Calculated properties

BaCuGe3 (I4mm, no. 107); MACE-MPA-0 (machine-learned potential); unit cell volume: 220.4 Å³; number of formula units Z: 2
SbGa3NAs3 (Pm); HSE06 hybrid DFT; unit cell volume: 168.1 Å³; number of formula units Z: 1